Calculated properties

| Compound | Space group | Theory | Result |
|---|---|---|---|
| F7 Li4 V1 | F-43m | r²SCAN+U | effective density of valence states at 300 K 2e+21 per cm³; distance to the next valence band of its spin 0.00 eV |
| O8 S2 V1 | P1 | r²SCAN+U | effective density of valence states at 300 K 5.7e+20 per cm³; distance to the next valence band of its spin 0.05 eV; distance to the valence top of the other spin 0.55 eV |
| Cr1 Fe3 O24 P6 Sn2 | R3 | r²SCAN+U | effective density of valence states at 300 K 3.7e+20 per cm³; distance to the next valence band of its spin 0.79 eV; distance to the valence top of the other spin 0.06 eV |
| C14H6CaCuN2O8 | P21/c | r²SCAN+rVV10 | effective density of valence states at 300 K 8.9e+20 per cm³; distance to the next valence band of its spin 0.00 eV; distance to the valence top of the other spin 0.57 eV |